tetragonal Au₄O₃Rb₁₀ (I4/mmm) / DFT (r2SCAN) / distance to the convex hull: 19 meV per atom / cohesion energy: 2.45 eV/atom / D_calc: 4.74 g/cc / ΔEf with SOC: -0.670 eV/atom
orthorhombic Bi₂CrO₆ (Aea2) / DFT (r2SCAN) / distance to the convex hull: 24 meV per atom / cohesion energy: 4.35 eV/atom / D_calc: 7.55 g/cc / ΔEf with SOC: -1.452 eV/atom
GeV(BO3)2 (R-3) / r²SCAN+U / distance to the convex hull: 38 meV per atom / D_calc: 4.46 g/cc
orthorhombic lithium dihydrogen phosphate (Pna2₁) / DFT (r2SCAN) / distance to the convex hull: 0.0 meV per atom / cohesion energy: 4.58 eV/atom / D_calc: 2.12 g/cc [experiment: density 2.03 g/cm³]
CuAlSnS4 (Imma) / DFT (r2SCAN) / distance to the convex hull: 0.0 meV per atom / cohesion energy: 3.99 eV/atom / D_calc: 4.22 g/cc / ΔEf with SOC: -0.767 eV/atom [experiment: CuAlSnS4 (α, cubic): density 4.171 g/cm³ (calculated from X-ray cell)]
Rb2BrF7 (C2/c) / DFT (r2SCAN) / distance to the convex hull: 43 meV per atom / cohesion energy: 2.69 eV/atom / D_calc: 3.82 g/cc
triclinic N₄O₈Zr₇ (P1) / DFT (r2SCAN) / distance to the convex hull: 15 meV per atom / cohesion energy: 7.32 eV/atom / D_calc: 5.87 g/cc
C12H12BIN2O3 (P-1) / r²SCAN+rVV10 / distance to the convex hull: 232 meV per atom / cohesion energy: 5.03 eV/atom / D_calc: 1.93 g/cc / ΔEf with SOC: -0.307 eV/atom